DFT results

Compound & Space group & Functional & Result \\
\hline
Co2 Pd1 Sn4 & R-3m, rhombohedral & r²SCAN & volume of the conventional unit cell (hexagonal axes, 21 atoms) 394.6 Å³ \\
barium cyanamide & R-3m, rhombohedral & r²SCAN & unit cell volume (hexagonal axes) 245.2 Å³; number of formula units Z 3 \\
Co1 Ni1 Si4 & P4/nmm, tetragonal & PET-OMat-S (machine-learned potential) & unit-cell volume (Z = 2) 155.6 Å³; volume per atom 12.96 Å³ \\
anti-K2NiF4-type Ca4P2O & - & r2SCAN+rVV10 & cell volume V 299.9 Å³; number of formula units Z 2; volume per atom 21.42 Å³ \\
Cd2 O1 Se1 & P4/nmm, tetragonal & SevenNet-l3i5 (machine-learned potential) & volume of the unit cell 157.6 Å³; number of formula units Z 2 \\
Pb4 Se5 Sn1 & R-3m, rhombohedral & r²SCAN & volume of the conventional unit cell (hexagonal axes) 871.1 Å³; number of formula units Z 3; volume per atom 29.04 Å³ \\
Ca1 Rh5 Sc4 & P4/mmm, tetragonal & r²SCAN & cell volume V (Z = 1) 171.4 Å³; volume per atom 17.14 Å³ \\
Al5 Sb3 Te3 & Pmm2, orthorhombic & HSE06 & cell volume 340.7 Å³; number of atoms in the cell 11 \\
germanium(IV) sulfide & Fdd2, orthorhombic & PET-OMAD-S (machine-learned potential) & unit cell volume (Z = 24) 1977 Å³; volume per atom 27.45 Å³ \\
alpha-tin(II) sulfide & Pnma, orthorhombic & optB88-vdW & volume of the unit cell 202.8 Å³; number of atoms in the cell 8 \\
As1 Ge2 La4 Ni4 P1 & Imm2, orthorhombic & PBEsol & cell volume 477.3 Å³; number of formula units Z 2 \\
La3YAu4Sn4 & C2/m & HSE06 & volume of the unit cell (Z = 2) 623.4 Å³ \\
CaCuAs & P-62m & r²SCAN & conventional cell volume 170.0 Å³; number of formula units Z 3; volume per atom 18.89 Å³ \\
hexagonal tungsten bronze KW3O9 & P6/mmm, hexagonal & r²SCAN & unit cell volume 179.8 Å³; number of formula units Z 1; volume per atom 13.83 Å³ \\
As2 Mn2 Pb1 & I4/mmm, tetragonal & r²SCAN & volume of the conventional unit cell 216.1 Å³; number of atoms in the cell 10 \\
Ag1 Ga5 Sc3 & P-62m, hexagonal & r²SCAN & cell volume V 160.1 Å³; number of formula units Z 1 \\
La3Ru7 & P321 & r²SCAN & cell volume V 1596 Å³; number of formula units Z 8 \\
Cl6 Cs2 Cu1 In1 & Fm-3m, cubic & r²SCAN & unit cell volume 1069 Å³; number of atoms in the cell 40; volume per atom 26.72 Å³ \\
Cu1 O3 Y1 & Pbcm, orthorhombic & PBEsol & unit-cell volume 238.3 Å³; number of formula units Z 4; volume per atom 11.92 Å³ \\
Mg1 Mo2 O6 Ti1 & Imm2, orthorhombic & r2SCAN+U & unit cell volume (20 atoms) 233.4 Å³ \\
Mg2Pt2ZnIn & P-4m2 & SevenNet-l3i5 (machine-learned potential) & unit cell volume 122.2 Å³; number of formula units Z 1 \\
SrCaZrTiO6 & I-4 & MACE-MPA-0 (machine-learned potential) & conventional cell volume 258.5 Å³; number of formula units Z 2 \\
Bi2 Fe2 O9 Sr3 & Imm2, orthorhombic & r2SCAN+rVV10 & unit cell volume 469.1 Å³; number of formula units Z 2; volume per atom 14.66 Å³ \\
Ge1 Li2 Mn1 O4 & Pmn2_1, orthorhombic & r²SCAN & cell volume V (Z = 2) 177.3 Å³; volume per atom 11.08 Å³ \\
C3 Nb3 Ta2 V1 & P3m1, trigonal & BEEF-vdW & unit-cell volume (Z = 1) 122.3 Å³ \\
ZrPtSn & F-43m & r2SCAN+rVV10 & volume of the conventional unit cell 256.9 Å³; number of atoms in the cell 12; volume per atom 21.41 Å³ \\
σ-Ta2Al & P42/mnm & EAM (force field) & unit cell volume (Z = 10) 544.3 Å³; volume per atom 18.14 Å³ \\
Al1 Au1 S2 & I-42d, tetragonal & LDA & unit cell volume (16 atoms) 323.3 Å³ \\
Ba1 Cd1 Lu2 O5 & Cmcm, orthorhombic & r²SCAN & conventional cell volume (36 atoms) 533.5 Å³ \\
Co1 Fe1 Ni2 Pt2 & P-6m2, hexagonal & EAM (force field) & unit cell volume 70.68 Å³; number of formula units Z 1; volume per atom 11.78 Å³ \\
Cu2NiV3(PO4)6 & P1 & r2SCAN+U & conventional cell volume (36 atoms) 424.1 Å³; volume per atom 11.78 Å³ \\
Al1 La3 & I-4, tetragonal & r²SCAN & volume of the conventional unit cell (Z = 8) 1065 Å³ \\